First-principles data

When wolframite NiO4W (face: (1 0 0)) is calculated with r²SCAN+U, the overpotential for water oxidation to O₂ is 0.96 V, the free energy change from *OH to *O is 2.19 eV and the OH adsorption free energy is 1.40 eV.